We ran SevenNet-0+D3(BJ) (machine-learned potential) on Na₃LaCl₆ (space group R3̄) and found that its volume of the unit cell (hexagonal axes) is 830.7 Å³ and its number of atoms in the cell is 30. When Sc₃Al₃P₂O₆ (space group C2/m) is calculated with DFT-PBEsol, the volume of the conventional unit cell is 352.6 Å³ and the number of atoms in the cell is 28. When CdAs₂ (space group I4₁22) is calculated with DFT-PBEsol, the cell volume is 295.9 Å³, the number of atoms in the cell is 12 and the volume per atom is 24.66 Å³. We ran DFT (LDA) on YB₆ (space group Pm3̄m) and found that its cell volume V (Z = 1) is 65.76 Å³. When ZnCdTe₂ (space group I4̄2d) is calculated with DFT-PBEsol, the volume of the unit cell is 495.6 Å³, the number of formula units Z is 4 and the volume per atom is 30.97 Å³. When Co5CuTi6 (space group Cmmm) is calculated with DFT-PBEsol, the unit cell volume (24 atoms) is 309.4 Å³. We ran PET-OMAD-S (machine-learned potential) on α-cristobalite SiO2 (space group P41212) and found that its unit cell volume (Z = 4) is 178.4 Å³. We ran PET-MAD-S 1.6 (machine-learned potential) on Ca₂AsH (space group P3̄m1) and found that its unit cell volume is 100.6 Å³ and its number of atoms in the cell is 4. We ran BEEF-vdW on Cu₃TaSSe₃ (space group R3m) and found that its volume of the unit cell (hexagonal axes, Z = 3) is 563.3 Å³. We ran r2SCAN+rVV10 on LaCuTeS (space group P21/c) and found that its unit cell volume (Z = 4) is 373.6 Å³. We ran DFT-r2SCAN on CuHAsO4 (space group Pc) and found that its volume of the unit cell is 164.4 Å³ and its number of formula units Z is 2. When PbSe₂ (space group I4/mcm) is calculated with DFT-PBEsol, the cell volume V (Z = 4) is 313.3 Å³. We ran DFT (LDA) on Hf2SnV2Se10 (space group P-3m1) and found that its unit cell volume (15 atoms) is 322.5 Å³. We ran vdW-DF-cx on Sc₂HfAu (space group P4/mmm) and found that its volume of the unit cell is 82.25 Å³ and its number of atoms in the cell is 4. When Li₄CuAlSe₄ (space group P2₁) is calculated with r2SCAN+rVV10, the unit-cell volume (20 atoms) is 369.6 Å³. When GeSc₄Se₇ (space group P3̄m1) is calculated with DFT (LDA), the cell volume V (Z = 1) is 266.4 Å³.